[DFT (r2SCAN)] BaZnO2 (space group P3121): bulk modulus B = 93 GPa
[DFT (PBE)] cubic Ni2GeO4 (space group Fd-3m) (remark: doubtful): calculated band gap Eg = 0.89 eV